Calculated properties

Formula & Symmetry & Method & Result \\
\hline
GeS2 & P63mc & optB86b-vdW & unit cell volume 119.0 Å³; number of atoms in the cell 6 \\
Cs2LiInCl6 & P4/mmm & PET-MAD-S 1.6+D3(BJ) (machine-learned potential) & unit cell volume (10 atoms) 278.1 Å³ \\
Sc3Al2N5 & I4/mmm & PET-OMAD-S (machine-learned potential) & unit cell volume 203.2 Å³; number of formula units Z 2 \\
Na6CdSn2 & P-62m & r2SCAN & unit cell volume 249.3 Å³; number of formula units Z 1 \\
CdZnSnGeO6 & R3 & PBE & unit cell volume (hexagonal axes) 380.6 Å³; number of formula units Z 3; volume per atom 12.69 Å³ \\
Pb2Si2Ge3C & Fmm2 & PET-OMat-S (machine-learned potential) & unit cell volume 753.3 Å³; number of formula units Z 4 \\
RhIrGaAl & P4mm & r2SCAN & unit cell volume 53.92 Å³; number of atoms in the cell 4 \\
TlAuS2 & Cmcm & HSE06 & unit cell volume 494.1 Å³; number of formula units Z 4 \\
Ru2VIn & P4/mmm & r2SCAN & unit cell volume (Z = 1) 59.52 Å³ \\
InB3P3Sb & R3m & r2SCAN & unit cell volume (hexagonal axes) 393.6 Å³; number of formula units Z 3 \\
MgCd2Zn4O7 & Cm & HSE06 & unit cell volume (Z = 2) 299.0 Å³ \\
K3NaS2 & P4/nmm & HSEsol & unit cell volume 360.5 Å³; number of formula units Z 2 \\
D022 VNi3 & I4/mmm & HSE06 & unit cell volume (8 atoms) 86.08 Å³ \\
Pt4Pd6LiAu & I4/mmm & MACE-MPA-0 (machine-learned potential) & unit cell volume (24 atoms) 371.7 Å³; volume per atom 15.49 Å³ \\
RbAg2VS4 & P-42m & PBE & unit cell volume (Z = 1) 251.0 Å³; volume per atom 31.37 Å³ \\
Ni2Cu5 & R-3m & PET-OMat-S (machine-learned potential) & unit cell volume (hexagonal axes, 21 atoms) 239.8 Å³ \\
CaTi4O9 & P4/n & HSE06 & unit cell volume (28 atoms) 356.2 Å³ \\
TiCoSi & C2/m & r2SCAN & unit cell volume (12 atoms) 171.0 Å³; volume per atom 14.25 Å³ \\
BiSI & Pmmn & r²SCAN+rVV10 & unit cell volume (6 atoms) 211.8 Å³ \\
Y2CdAg & Fm-3m & PBEsol & unit cell volume 385.2 Å³; number of atoms in the cell 16 \\
TiTaWAl & Imm2 & HSE06 & unit cell volume (Z = 2) 130.4 Å³ \\
Fr3AlCl6 & Pbcm & r²SCAN+rVV10 & unit cell volume (80 atoms) 2605 Å³ \\
Sr5Ir4As4Br2F4 & I4mm & r²SCAN+rVV10 & unit cell volume (Z = 2) 742.9 Å³; volume per atom 19.55 Å³ \\
MoAl3 & P4/mmm & PET-OMat-S (machine-learned potential) & unit cell volume 63.89 Å³; number of atoms in the cell 4 \\
CsUNbO6 & P21/c & r²SCAN+rVV10 & unit cell volume (36 atoms) 660.6 Å³; volume per atom 18.35 Å³ \\
La3Ti2N5I2 & Cmmm & r²SCANh & unit cell volume 492.2 Å³; number of formula units Z 2; volume per atom 20.51 Å³ \\
NaLiSn2N2 & Cm & r²SCAN+rVV10 & unit cell volume 196.7 Å³; number of formula units Z 2; volume per atom 16.39 Å³ \\
In4AlN3As2 & R3m & LAK & unit cell volume (hexagonal axes, Z = 3) 591.4 Å³ \\
Th4Sb3 & I-43d & r²SCAN+rVV10 & unit cell volume 853.7 Å³; number of atoms in the cell 28; volume per atom 30.49 Å³ \\
YTiNO2 & I212121 & r²SCAN+D3(BJ) & unit cell volume 227.3 Å³; number of atoms in the cell 20; volume per atom 11.36 Å³ \\
YNi4Zn & P6222 & r2SCAN & unit cell volume (Z = 3) 246.6 Å³ \\
Y2HfGa5 & I4mm & PET-OMat-S (machine-learned potential) & unit cell volume 322.2 Å³; number of formula units Z 2; volume per atom 20.14 Å³ \\